Simulation summary

crystal	space group	case	functional	substitution energy [eV]
SrAu$_2$ZnSn	I$\bar{4}$m2	aluminum substituting for zinc (AlZn), site fraction 1/5	PBEsol	-0.35